Calculated properties

We ran r2SCAN on amorphous SiO2-Y2O3-MgO (molar ratio 62.1:14.9:23) (remark: a learned potential made the glass) and found that its static dielectric constant ε0 is 8.216.
When amorphous As45Ge15Se40 is calculated with r2SCAN (remark: a learned potential made the glass), the static dielectric constant ε0 is 11.360.
When amorphous SiO2-Ta2O5-HfO2 (molar ratio 44.3:19.8:35.9) is calculated with r2SCAN (remark: a learned potential made the glass), the static dielectric constant ε0 is 10.781.
When amorphous Te41Sb31S23Ge5 is calculated with r2SCAN (remark: a learned potential made the glass), the static dielectric constant ε0 is 35.177.
We ran r2SCAN on amorphous Sn0.44Ga0.29In0.27O1.72 (remark: a learned potential made the glass) and found that its static dielectric constant ε0 is 14.577.
We ran r2SCAN on amorphous Si0.76H0.24 (2.129 g/cc) (remark: a learned potential made the glass) and found that its static dielectric constant ε0 is 13.012.
We ran r2SCAN on amorphous MgO-Al2O3-SiO2 (molar ratio 49.7:24.2:26.1) (remark: a learned potential made the glass) and found that its static dielectric constant ε0 is 7.696.
When amorphous Hf0.71Zr0.19Si0.1O1.17N0.55 is calculated with r2SCAN (remark: a learned potential made the glass), the static dielectric constant ε0 is 22.741.
When amorphous Hf0.5Si0.37La0.13O1.58N0.24 is calculated with r2SCAN (remark: a learned potential made the glass), the static dielectric constant ε0 is 13.706.
We ran r2SCAN on amorphous Zr48Ti21Ga16Al15 oxide (remark: a learned potential made the glass) and found that its static dielectric constant ε0 is 18.259.
We ran r2SCAN on amorphous HfO2-SiO2-Al2O3 (molar ratio 46.5:37.2:16.3) (remark: a learned potential made the glass) and found that its static dielectric constant ε0 is 10.577.
When amorphous Se48Te27Ge25 is calculated with r2SCAN+rVV10 (remark: a learned potential made the glass), the static dielectric constant ε0 is 14.2.
We ran r2SCAN on amorphous Al2O3-Na2O-TiO2 (molar ratio 53.2:27:19.8) (remark: a learned potential made the glass) and found that its static dielectric constant ε0 is 7.991.
When amorphous Hf0.57Al0.43O1.23N0.37 is calculated with r2SCAN (remark: a learned potential made the glass), the static dielectric constant ε0 is 16.524.
We ran r2SCAN on amorphous Ge26Se43Te31 (remark: a learned potential made the glass) and found that its static dielectric constant ε0 is 11.717.
We ran r2SCAN on amorphous Te68Si32 (remark: a learned potential made the glass) and found that its static dielectric constant ε0 is 10.9.
We ran r2SCAN on amorphous Zn61Hf24Mg15 oxide (remark: a learned potential made the glass) and found that its static dielectric constant ε0 is 14.545.
We ran r2SCAN on amorphous Al2O3-HfO2-Ta2O5-Y2O3 (molar ratio 24.2:43.8:18.8:13.3) (remark: a learned potential made the glass) and found that its static dielectric constant ε0 is 16.381.
When amorphous Al2O3-SiO2-B2O3 (molar ratio 54.8:41.3:4) is calculated with r2SCAN (remark: a learned potential made the glass), the static dielectric constant ε0 is 6.876.
We ran r2SCAN on amorphous SiO2-Na2O-Al2O3 (molar ratio 73.4:13.9:12.7) (remark: a learned potential made the glass) and found that its static dielectric constant ε0 is 5.55.
When amorphous Te32As27Sb23Si18 is calculated with r2SCAN (remark: a learned potential made the glass), the static dielectric constant ε0 is 23.880.
When amorphous Si0.65Al0.3Y0.05O0.64N0.79 is calculated with r2SCAN (remark: a learned potential made the glass), the static dielectric constant ε0 is 8.339.
We ran r2SCAN on amorphous Al2O3-SiO2 (molar ratio 48.1:51.9) (remark: a learned potential made the glass) and found that its static dielectric constant ε0 is 6.867.
When amorphous As26Ge21Te48S5 is calculated with r2SCAN (remark: a learned potential made the glass), the static dielectric constant ε0 is 20.515.